Within r²SCAN, Mg<sub>8</sub>Zn<sub>2</sub>Sn (#12) (remark: metallic, and in good metals electrons carry most of the heat) is found to have a Pugh's ductility index (B/G) of 2.38, a compressional wave velocity of 4.64 km/s, a sound velocity v<sub>T</sub> (shear mode) of 2.41 km/s, an average sound velocity of 2.70 km/s, a Debye temperature (Θ<sub>D</sub>) of 291 K and a minimum phonon thermal conductivity of 0.69 W/m-K.
Within r²SCAN, Sr<sub>4</sub>Cu<sub>3</sub>Zn (#25) (remark: metallic, and in good metals electrons carry most of the heat) is found to have a Pugh's ductility index (B/G) of 2.05, a compressional wave velocity of 3.19 km/s, a sound velocity v<sub>T</sub> (shear mode) of 1.74 km/s, an average sound velocity of 1.94 km/s, a Debye temperature (Θ<sub>D</sub>) of 187 K and a minimum phonon thermal conductivity of 0.39 W/m-K.